Simulation summary

Within DFT (r2SCAN), Au<sub>5</sub>In<sub>2</sub>Sn<sub>2</sub> in C2/m is found to have a unit-cell volume (Z = 2) of 385.6 Å³ and a volume per atom of 21.42 Å³. Within PBE+U, EuMn<sub>2</sub>CSi in Cmcm is found to have a volume of the conventional unit cell (20 atoms) of 293.6 Å³ and a volume per atom of 14.68 Å³. NiFe<sub>2</sub>OF<sub>6</sub> in C2/c was studied in r2SCAN+U, where its cell volume V equals 457.6 Å³ and its number of formula units Z equals 4. Within DFT (r2SCAN), Na<sub>3</sub>BeH<sub>5</sub> in I4/mcm is found to have a unit-cell volume (Z = 4) of 394.2 Å³ and a volume per atom of 10.95 Å³.